Calculated properties

We ran r2SCAN meta-GGA on γ′-Co₃Ta and found that its small-sphere absorption in water over the 400–700 nm range is 6.3 μm²/μm³ and its small-sphere absorption in water over the 700–1350 nm range is 2.3 μm²/μm³.